Computed values

Formula	Symmetry	Functional	Result
BeCsAs	C2/m, no. 12	WC	unit cell volume 337.6 Å³; number of formula units Z 4
Al6Ga2N6AsP	Cm, no. 8	DFT-PBEsol	unit cell volume 413.9 Å³; number of atoms in the cell 32
GeSn3O8	C2/m	DFT-r2SCAN	unit cell volume (24 atoms) 272.4 Å³
cesium tetrafluoroaluminate	P-62m, no. 189	DFT-r2SCAN	unit cell volume 288.5 Å³; number of atoms in the cell 18
Al2Ga3As5	R3m, no. 160	DFT-r2SCAN	unit cell volume (hexagonal axes) 684.1 Å³; number of atoms in the cell 30
CuAu-type GaInAs2	-	DFT (LDA)	unit cell volume 99.42 Å³; number of formula units Z 1
rock salt germanium monoselenide	Fm-3m, no. 225	DFT (LDA)	unit cell volume 169.1 Å³; number of formula units Z 4
fcc lanthanum	-	CHGNet 0.3.0 (machine-learned potential)	unit cell volume 150.9 Å³; number of atoms in the cell 4
SnGe7Si4	P3m1	GFN1-xTB (tight binding)	unit cell volume (Z = 1) 289.5 Å³
beta-cuprous mercuric iodide	I-42m, no. 121	HSE06+D3	unit cell volume (14 atoms) 433.9 Å³
BeCdTe2	Pna2_1, no. 33	DFT-r2SCAN	unit cell volume 451.2 Å³; number of formula units Z 4
SnNb5	Cmmm, no. 65	BEEF-vdW	unit cell volume 224.5 Å³; number of formula units Z 2